Calculated properties

Crystal  Space group  Case  Method  Remark  Result
Pd5Se8  F-43m  -  r²SCAN  -  average on-site force constant of Pd 188 N/m; average on-site force constant of Se 125 N/m
tetragonal Au5Zn4In  P4/mmm  -  r²SCAN  -  resistivity × MFP, worst axis 11.6 ×10⁻¹⁶ Ω m²
InAlN2  Pmc21  -  r²SCAN  -  bandgap pressure coefficient αP 26.4 meV/GPa; calculated band-gap deformation potential dE_g/d ln V -4.55 eV; calculated aV (lowest direct gap) -4.55 eV; bulk modulus of elasticity 173 GPa
monoclinic Ba7In2Se6F8  C2/m  -  r²SCAN  -  formation energy relative to the convex hull 0.0 meV/atom; atomisation energy per atom 4.78 eV atom⁻¹; density 5.41 g/cc
orthorhombic CuRhCo12Pd2  Imm2  -  PET-OMat-S (machine-learned potential)  -  B0 167 GPa
orthorhombic YNiSn2  Cmcm  -  r²SCAN  -  reflectivity at 450 nm 47 %; reflectivity at 550 nm 50 %; reflectivity at 633 nm 52 %; reflectivity at 650 nm 52 %
R-3 MgTiO3(10-14) on F-43m BN(110)  -  -  r2SCAN+rVV10  -  work of separation 1.70 J/m2; shortest interatomic distance across the interface 1.48 angstrom; interfacial dipole -2.05 eV
cubic ordered In0.25Al0.75P  P-43m  -  r2SCAN shifted to the HSE06 gap  -  α_direct at λ = 589 nm 0.00 per μm; photovoltaic efficiency limit of a 0.5 μm film from direct optical transitions 9.2 %
tetragonal UIrGa5  P4/mmm  (001) facet, outermost layer 2 Ga, subsurface Ir  r²SCAN  -  vacuum work function 3.97 eV
tetragonal Y2Pt5Si2  P4/mmm  -  PBEsol+SOC  doubtful  density of states within about 0.2 eV of the Fermi energy 0.385 states/eV per atom
monoclinic Y3Zr2NbN6  C2/m  -  r²SCAN  -  resistivity × MFP, worst axis 15.7 ×10⁻¹⁶ Ω m²
double perovskite Cs2AgAsBr6  -  -  r2SCAN+rVV10  -  splitting of the top two valence bands 0.77 eV
hexagonal barium zirconium selenide  P6_3/mmc  V(Ba)^× defect, Ba-rich limit  r2SCAN+rVV10  Another defect let the crystal relax to a form that is 21 meV per atom lower, so the crystal is unstable at 0 K, and these numbers are for the undistorted form  unrelaxed defect formation energy 6.79 eV; Δμ_tot 0.0 Bohr magnetons
orthorhombic SrMn3(PO4)3  Imma  -  r2SCAN+U  -  one-dimensional rms displacement of Sr atoms at 0 K 0.043 angstrom; one-dimensional rms displacement of Mn atoms at 0 K 0.042 angstrom; one-dimensional rms displacement of P atoms at 0 K 0.040 angstrom; one-dimensional rms displacement of O atoms at 0 K 0.058 angstrom
monoclinic Sr2MnHfO6  C2/m  -  r2SCAN+U  -  formation energy relative to the convex hull 0.0 meV/atom; density 6.83 g/cc; formation enthalpy with spin-orbit coupling -3.147 eV atom⁻¹
monoclinic ordered CuBSe1.5S0.5  C2  -  r²SCAN  -  average volume per atom 16.1 Å3/atom
tetragonal SnRuSbO6  P4_2nm  600 K  r²SCAN  -  cubic anharmonic force as a percentage of the harmonic force at classical thermal displacements 19; percent 4-phonon contribution to τ⁻¹ of heat-carrying phonons 7; tunnelling contribution as a percentage of thermal conductivity 4
tetragonal Y2ScZnC  P4/mmm  -  r²SCAN  -  reflectivity at 450 nm 48 %; reflectivity at 550 nm 42 %; reflectivity at 633 nm 38 %; reflectivity at 650 nm 40 %
trigonal ordered Sn0.25Si0.75Pb2  P3m1  -  r²SCAN  -  density of states within about 0.4 eV of the Fermi energy 0.479 states/eV per atom
Ho4PdGa12  Im-3m  -  r²SCAN  -  G 60.4 GPa; Young modulus 148 GPa; Poisson ratio 0.22; density 8.57 g/cc; bulk modulus of elasticity 89.1 GPa; universal anisotropy factor AU 0.01
orthorhombic V5GaC2  Immm  -  r²SCAN  -  resistivity × MFP, worst axis 29.3 ×10⁻¹⁶ Ω m²
rhombohedral Sr4Au2Zn  R-3m  -  r²SCAN  -  Sr 4d projected DOS at the Fermi level (states/eV per Sr atom) 1.01; Au 5d projected DOS at the Fermi level (states/eV per Au atom) 0.051; Zn 3d projected DOS at the Fermi level (states/eV per Zn atom) 0.007
Sc2S3-type ytterbium(III) selenide  -  -  r2SCAN+rVV10  -  calculated energy gap including spin-orbit interaction 0.00 eV
P2N7H12Br  P-1  -  r2SCAN+rVV10  -  single-crystal elastic constant C24 3.7 GPa; single-crystal elastic constant C25 2.1 GPa; single-crystal elastic constant C26 5.3 GPa; single-crystal elastic constant C34 6.6 GPa; single-crystal elastic constant C35 0.6 GPa; single-crystal elastic constant C36 -0.1 GPa